Simulation summary

## Ba2GeS5 (Cm)
r2SCAN and r2SCAN+rVV10 results
ε_s: 12.4

## Ba2Sr2Ag3 (C2/m)
r2SCAN results
mean atoms-in-molecules (AIM) charge on Ba: 1.11 e
mean atoms-in-molecules (AIM) charge on Sr: 0.99 e
mean atoms-in-molecules (AIM) charge on Ag: -1.40 e

## MnV2Cl6 (C2/m)
r2SCAN+U+rVV10 results
volume per atom: 22.0 A^3/atom

## K2FeCl5·H2O (Pnma)
r2SCAN+U results
avg. spin mag. moment per Fe (own + induced): 5 μ_B

## C13H17Cl2NO (P2_1)
r2SCAN+rVV10 results
abs(C_Q) for N: 1.33 MHz
highest zero-field quadrupole resonance frequency of the N nuclei: 1.29 MHz

## CoFeRhO4 (P4_122)
r2SCAN+U results
bulk modulus K: 192 GPa

## RuRh5 (Cmmm)
r2SCAN results
worst-axis resistivity scaling figure of merit ρ_0 × λ: 6.52 ×10⁻¹⁶ Ω m²

## K2TlUCl6 (C2/m)
r2SCAN+U results
magnitude of the spin contribution to the uranium magnetic moment in the presence of SOC: 2.59 μ_B
net μ_spin (SOC): 2.90 μB per formula unit

## Co3Cu (P4/mmm), (110) surface, 5.2 Å film
HSE06 results
remark: doubtful: the cells may be in different spin or electronic states, so their differences needn't come from the stated change
workfunction: 4.25 eV

## NaHg2Br (Cmcm)
r2SCAN+rVV10 results
heat of formation: -0.81 eV/atom

## GeHf3C3Sn (Pmm2)
HSE06 results
calculated band gap: 0.00 eV

## ScNi2B2 (I4/mmm)
r2SCAN results
volume dependence of the magnetic moment, ∂ln m/∂ln V: 7.50
hydrostatic bulk modulus: 214 GPa

## La4InGe (C2/c)
r2SCAN results
La 5d partial density of states at the Fermi level per eV per La atom: 0.87
La 4f partial density of states at the Fermi level per eV per La atom: 0.084
In 5s partial density of states at the Fermi level per eV per In atom: 0.020
In 5p partial density of states at the Fermi level per eV per In atom: 0.37
Ge 4s partial density of states at the Fermi level per eV per Ge atom: 0.020
Ge 4p partial density of states at the Fermi level per eV per Ge atom: 0.23

## Na2BeS2 (C2/c), N substituting for S, 1/12 substitution
HSE06 results
calculated widest gap in the density of states around E_F: 2.326 eV
calculated energy gap between occupied and unoccupied states: 2.326 eV
net spin magnetization integrated over the cell: 1 μ_B
largest local spin magnetic moment μ_spin: 0.534 μ_B

## Np2Ir3Zn (R-3m)
r2SCAN results
volume per atom: 17.9 A^3/atom

## Fe2Al3Ga (Fd-3m), lattice fixed to that of Fe2Al3Si
HISS results
electronic density of states near the Fermi level (within about 0.4 eV): 0.264 states/eV per atom

## kyanite (Al2SiO5) (P-1), N substituting for O, Wyckoff site 2i, x = 0.26, y = 0.5, z = 0.72
r2SCAN with HSE06 band edges results
emission linewidth at 300 K for electron capture by the 0 charge state: 0.83 eV

## W2RhB2 (Immm)
r2SCAN results
minimum B–B interatomic distance: 1.79 Å
NN Rh–B separation: 2.18 Å
NN W–B separation: 2.33 Å

## potassium trivanadate (P2_1/m)
r2SCAN results
pressure derivative of the band gap: 15.2 meV/GPa
calculated change in band gap per unit volumetric strain: -0.37 eV
calculated rate of change of the minimum vertical gap with the natural logarithm of volume: -0.19 eV
hydrostatic bulk modulus: 24.5 GPa

## La6Ru2Zn (C2/m)
r2SCAN results
principal component of the electric field gradient at the ruthenium site: 12.5 ×10²¹ V/m²
η of the EFG at Ru: 0.21
abs(C_Q) for Ru: 139 MHz
highest zero-field quadrupole resonance frequency of the Ru nuclei: 41.3 MHz
principal component of the electric field gradient at the zinc site: -1.82 ×10²¹ V/m²
η of the EFG at Zn: 0.76

## Al3CrO6 (Pc)
r2SCAN+U results
E_hull: 17 meV/atom
calculated density: 4.31 g/cc

## Pb3Ga10GeO20 (C2/m)
r2SCAN results
⟨V_Bader⟩(Pb): 23.0 Å3
⟨V_Bader⟩(Ga): 8.4 Å3
⟨V_Bader⟩(Ge): 6.1 Å3
⟨V_Bader⟩(O): 14.2 Å3

## V3Nb5 (P4/mmm), lattice fixed to that of V3Mo5
r2SCAN results
mean nearest-neighbour distance: 2.642 Å
⟨d_NN⟩ (Nb site, 8-fold coordination): 2.690 Å

## La3CuSiS7 (P6_3), Zr substituting for La, in the growth limit that most favours this defect
r2SCAN with HSE06 band edges results
remark: further charges may be stable
formation energy at the VBM for charge state +1: -0.62 eV
formation energy at the VBM for charge state 0: 1.37 eV
formation energy at the VBM for charge state -1: 4.36 eV

## K2AuInCl6 (P1)
r2SCAN+rVV10 results
E_hull: 60 meV/atom
atomization energy per atom: 3.17 eV/atom
calculated density: 3.62 g/cc
formation energy E_f calculated with spin–orbit coupling (SOC): -1.546 eV/atom

## Ca2RhAl3 (P6_3/mmc)
r2SCAN results
Rh 4d orbital occupancy per atom: 8.6
rhodium 4d band centre (filled states only, Fermi level at zero): -2.29 eV
Al 3p orbital occupancy per atom: 2.6
aluminum 3p band centre (filled states only, Fermi level at zero): -2.55 eV

## YZrPt6 (P4/mmm)
r2SCAN results
CIELAB lightness L*: 81
CIELAB a* (+ red, − green): 2
b*: -4
CIELAB chroma C*: 4

## CsAmCl6 (R-3m)
r2SCAN+rVV10 results
magnetic moment per atom: 0.00 μB per atom

## CaCuGe2 (Cmcm)
r2SCAN results
NN Cu–Ge separation: 2.36 Å
NN Ca–Cu separation: 3.15 Å

## Ag3Au4Ge (I4/mmm)
r2SCAN results
worst-axis resistivity scaling figure of merit ρ_0 × λ: 17.5 ×10⁻¹⁶ Ω m²

## Li3Ir2H9 (P6_3/mmc)
r2SCAN results
average electron effective mass: 0.86 mₑ

## Y5ZrN6 (C2/m)
r2SCAN results
principal component of the electric field gradient at the zirconium site: 0.15 ×10²¹ V/m²
η of the EFG at Zr: 0.37
abs(C_Q) for Zr: 0.617 MHz
highest zero-field quadrupole resonance frequency of the Zr nuclei: 0.181 MHz